{"compound": "Cs3YbBr6", "space_group": "P42/m", "method": "r2SCAN+rVV10", "magnetic moment [μB per formula unit]": 0.00}
{"compound": "Sr4AuIn", "space_group": "Pnma, #62", "method": "DFT-r2SCAN", "net moment per formula unit [μB]": 0.58}
{"compound": "MnNiF6", "space_group": "R-3", "method": "sX-LDA", "net magnetic moment [μB/formula unit]": 5.00}
{"compound": "CsTi2SeS3", "space_group": "R-3m, #166", "method": "DFT-PBE", "net magnetic moment per formula unit [μB]": 0.00}
{"compound": "ZnNbN", "space_group": "P3m1", "method": "DFT-r2SCAN", "magnetic moment per formula unit [μB]": 0.00}
{"compound": "Lu15TaW7TcO48", "space_group": "P1, #1", "method": "DFT-r2SCAN", "net magnetic moment [μB/formula unit]": 0.00}
{"compound": "FeCoGeSi", "space_group": "P21", "method": "DFT-PBE", "magnetic moment [μB per formula unit]": 1.06}
{"compound": "Li2BaAg2Bi2", "space_group": "R-3m, #166", "method": "r2SCAN+rVV10", "total spin moment [μB/formula unit]": 0.00}